Computed values

Crystal  Space group  Theory  Remark  Result
vanadium aluminum carbide MAX phase  P6_3/mmc  AM05  -  unit-cell volume 93.28 Å³; number of atoms in the cell 8; volume per atom 11.66 Å³
orthorhombic Al6CdZn2W3  Fmmm  DFT (PBEsol)  doubtful: it relaxed to a cell whose proportions differ from the given one's by over 8%  unit-cell volume 721.7 Å³; number of formula units Z 4; volume per atom 15.03 Å³
triclinic N3H12NaLiAl7TiF30  P1  HSE06 hybrid DFT  -  unit-cell volume (55 atoms) 581.4 Å³
orthorhombic HgPbSeTe  Pmm2  PET-OMat-S (machine-learned potential)  -  unit-cell volume (Z = 1) 155.7 Å³
monoclinic SnGe2  Cm  PBE+D3(BJ)  -  unit-cell volume (24 atoms) 653.1 Å³
orthorhombic WNbO5  Amm2  DFT (PBEsol)  -  unit-cell volume 188.4 Å³; number of atoms in the cell 14
orthorhombic CuSeO4 (copper selenate)  Pnma  r2SCAN meta-GGA  -  unit-cell volume (24 atoms) 297.6 Å³
tetragonal Hf2SrKO6  P4/mmm  OFR2  -  unit-cell volume (10 atoms) 138.8 Å³
rhombohedral AuBaO2  R-3m  DFT (PBEsol)  -  unit-cell volume (hexagonal axes, Z = 3) 275.1 Å³
tetragonal Pd4W  I4/m  r2SCAN meta-GGA  -  unit-cell volume (10 atoms) 148.0 Å³; volume per atom 14.80 Å³
tetragonal ZnHgMg2Se4  P-4m2  optB88-vdW  -  unit-cell volume 212.5 Å³; number of formula units Z 1
monoclinic C4N4Se  C2/c  r²SCAN+D4  -  unit-cell volume 605.5 Å³; number of formula units Z 4